1. tetragonal Ge2V (space group I4/mmm): DFT (r2SCAN) lowest optical phonon at the zone centre (negative if imaginary) 166.4 cm⁻¹, mean linear thermal expansion coefficient at 300 K 11.47 10⁻⁶/K, thermal expansion coefficient across the c axis at 300 K 10.95 10⁻⁶/K, thermal expansion coefficient along the c axis at 300 K 12.50 10⁻⁶/K, mean Grüneisen parameter at 300 K 1.861, heat capacity at constant pressure at 300 K 71.67 J/(mol K)
2. tetragonal CaPPd (space group I41md): DFT (r2SCAN) energy above hull 5 meV/atom, cohesive energy 4.32 eV/atom, states at Fermi level 0.33 per eV per atom, unenhanced Sommerfeld coefficient 2.34 mJ/(mol K²), density 4.99 g/cm³
3. tetragonal CoCuTi (space group I4mm), (001) in-plane biaxial strain of +2.4%: PBEsol+DMFT electronic heat capacity coefficient γ 11.343 mJ/(mol K²)
4. orthorhombic AgCrMnS4 (space group Imma): DFT (r2SCAN) vibrational entropy (50 K) 16.8 J/(mol K), vibrational entropy (100 K) 54.6 J/(mol K), vibrational entropy (200 K) 132.3 J/(mol K), vibrational entropy (298 K) 191.8 J/(mol K), vibrational entropy (600 K) 306.6 J/(mol K), vibrational entropy (1000 K) 394.1 J/(mol K)
5. hexagonal AlGa3Se4 (space group P63mc): r2SCAN+rVV10 isochoric heat capacity (50 K) 61.6 J/(mol K), isochoric heat capacity (100 K) 121.6 J/(mol K), isochoric heat capacity (200 K) 170.4 J/(mol K), isochoric heat capacity (298 K) 184.8 J/(mol K), isochoric heat capacity (600 K) 196.0 J/(mol K), isochoric heat capacity (1000 K) 198.4 J/(mol K)
6. hexagonal La2Si6Sr (space group P6/mmm): DFT (r2SCAN) energy above hull 50 meV/atom, cohesive energy 4.75 eV/atom, states at Fermi level 0.60 per eV per atom, unenhanced Sommerfeld coefficient 12.69 mJ/(mol K²), density 4.48 g/cm³
7. monoclinic Ca2CoSi2 (space group C2/m): DFT (r2SCAN) energy above hull 106 meV/atom, cohesive energy 4.10 eV/atom, states at Fermi level 0.44 per eV per atom, unenhanced Sommerfeld coefficient 5.20 mJ/(mol K²), density 3.26 g/cm³
8. cubic GaLa3N (space group Pm-3m): r2SCAN+rVV10 energy above hull 0.0 meV/atom, cohesive energy 5.08 eV/atom, states at Fermi level 0.44 per eV per atom, unenhanced Sommerfeld coefficient 5.25 mJ/(mol K²), density 6.45 g/cm³
9. tetragonal AuCu3Pd2 (space group P4/mmm): DFT (r2SCAN) energy above hull 15 meV/atom, cohesive energy 4.01 eV/atom, states at Fermi level 0.25 per eV per atom, unenhanced Sommerfeld coefficient 3.48 mJ/(mol K²), density 12.2 g/cm³, formation energy with spin-orbit coupling -0.128 eV/atom
10. Cu6Se3SCl4 (space group R3): PBEsol+DMFT electronic heat capacity coefficient γ 23.88 mJ/(mol K²)
11. tetragonal Cu2LaSi2 (space group I4/mmm): DFT (r2SCAN) vibrational entropy (50 K) 12.5 J/(mol K), vibrational entropy (100 K) 47.5 J/(mol K), vibrational entropy (200 K) 109.0 J/(mol K), vibrational entropy (298 K) 153.0 J/(mol K), vibrational entropy (600 K) 236.0 J/(mol K), vibrational entropy (1000 K) 299.0 J/(mol K)
12. cubic CN7Ta8 (space group Fm-3m): DFT (r2SCAN) energy above hull 325 meV/atom, cohesive energy 7.50 eV/atom, states at Fermi level 0.40 per eV per atom, unenhanced Sommerfeld coefficient 15.0 mJ/(mol K²), density 15.09 g/cm³, formation energy with spin-orbit coupling -0.939 eV/atom